{"formula": "tetragonal La2MgPd2", "sg": "P4/mbm", "xc": "DFT (r2SCAN)", "unit-cell volume (Z = 2) [Å³]": 250.6}
{"formula": "B2 ScPt", "sg": "Pm-3m", "xc": "DFT (PBEsol)", "unit-cell volume [Å³]": 34.73, "number of atoms in the cell": 2, "volume per atom [Å³]": 17.37}
{"formula": "monoclinic Pd8AgAs2", "sg": "C2/m", "xc": "DFT (r2SCAN)", "unit-cell volume [Å³]": 351.1, "number of atoms in the cell": 22, "volume per atom [Å³]": 15.96}
{"formula": "alpha-cristobalite silica", "xc": "non-SCC DFTB (tight binding)", "unit-cell volume [Å³]": 162.2, "number of atoms in the cell": 12}
{"formula": "orthorhombic Pd2P", "sg": "Cmc2_1", "xc": "DFT (PBEsol)", "unit-cell volume (24 atoms) [Å³]": 340.8}
{"formula": "tetragonal Pd2Au", "sg": "I4/mmm", "xc": "DFT (LDA)", "unit-cell volume [Å³]": 89.34, "number of formula units Z": 2}
{"formula": "trigonal Ti4Ga2CN", "sg": "P-3m1", "xc": "SevenNet-0 (machine-learned potential)", "unit-cell volume (Z = 1) [Å³]": 107.9, "volume per atom [Å³]": 13.49}
{"formula": "Zr2PSe2", "sg": "C2/m", "xc": "DFT (LDA)", "unit-cell volume (Z = 2) [Å³]": 210.1}